Simulation summary

At the DFT-PBEsol level, Ni5AgCu4Bi2 [Cm, #8] shows a volume of the conventional unit cell (Z = 2) of 323.9 Å³. At the DFT (r2SCAN) level, KLiOs2O6 [C2/m, #12] shows a volume of the conventional unit cell of 279.6 Å³ and a number of formula units Z of 2. At the DFT (r2SCAN) level, stillwellite-type BaBPO5 shows a volume of the conventional unit cell of 307.6 Å³ and a number of atoms in the cell of 24. According to r2SCAN+U, SrMoF6 [P312] has a volume of the conventional unit cell (8 atoms) of 135.0 Å³. At the r2SCAN+rVV10 level, K4TlCl5 [Immm, #71] shows a volume of the conventional unit cell of 614.0 Å³ and a number of atoms in the cell of 20. According to DFT (r2SCAN), TaTi2C [Cmmm, #65] has a volume of the conventional unit cell of 115.2 Å³, a number of atoms in the cell of 8 and a volume per atom of 14.40 Å³. According to DFT (r2SCAN), BaPdInSi2 [I4mm, #107] has a volume of the conventional unit cell (10 atoms) of 225.2 Å³ and a volume per atom of 22.52 Å³. At the MACE-MPA-0 (machine-learned potential) level, rock-salt YBi [Fm-3m] shows a volume of the conventional unit cell of 256.0 Å³, a number of formula units Z of 4 and a volume per atom of 32.00 Å³. At the MACE-MPA-0 (machine-learned potential) level, Cu2HgGeS4 [Ama2] shows a volume of the conventional unit cell (Z = 4) of 665.9 Å³. According to DFT-PBEsol, Ir4Co6AgRh [Fmm2, #42] has a volume of the conventional unit cell of 600.1 Å³ and a number of atoms in the cell of 48. At the r2SCAN+rVV10 level, MgHgCd2Se4 [I-42m, #121] shows a volume of the conventional unit cell of 446.4 Å³, a number of formula units Z of 2 and a volume per atom of 27.90 Å³. According to r2SCAN+rVV10, SnZnTe2 [P63mc, #186] has a volume of the conventional unit cell (Z = 2) of 265.2 Å³ and a volume per atom of 33.15 Å³. At the DFT (LDA) level, Nb3Ru [Fm-3m] shows a volume of the conventional unit cell of 255.2 Å³, a number of atoms in the cell of 16 and a volume per atom of 15.95 Å³. According to r2SCAN+rVV10, gamma-BaAlF5 has a volume of the conventional unit cell (Z = 4) of 367.4 Å³. According to DFT-PBEsol, Ba2ZnO2Cl2 [C2/m, #12] has a volume of the conventional unit cell of 314.4 Å³, a number of atoms in the cell of 14 and a volume per atom of 22.46 Å³. At the r2SCAN+rVV10 level, CsSrI3 [Pnma, #62] shows a volume of the conventional unit cell (20 atoms) of 917.4 Å³. According to vdW-DF-cx, B20 CoGe [P213, #198] has a volume of the conventional unit cell (Z = 4) of 97.57 Å³. According to optB88-vdW, ScIrPdIn [I-4m2, #119] has a volume of the conventional unit cell of 138.0 Å³, a number of atoms in the cell of 8 and a volume per atom of 17.25 Å³. At the SevenNet-0 (machine-learned potential) level, Zr2Ti2VN5 [R-3m, #166] shows a volume of the conventional unit cell (hexagonal axes) of 318.9 Å³ and a number of formula units Z of 3. At the r2SCAN+rVV10 level, C12H10ClNO2Ru [P-1, #2] shows a volume of the conventional unit cell of 535.7 Å³ and a number of atoms in the cell of 54. According to BEEF-vdW, Ba3Sr3Zn2 [Immm, #71] has a volume of the conventional unit cell of 730.5 Å³, a number of formula units Z of 2 and a volume per atom of 45.66 Å³. According to r2SCAN+rVV10, Bi4InSe7 [R-3m] has a volume of the conventional unit cell (hexagonal axes, Z = 6) of 2098 Å³. At the MACE-MPA-0 (machine-learned potential) level, Mg2CdS2Se [Cmc21, #36] shows a volume of the conventional unit cell of 612.6 Å³ and a number of formula units Z of 4. According to DFT-PBE, 211 MAX phase Ti2AlC has a volume of the conventional unit cell of 111.8 Å³ and a number of formula units Z of 2.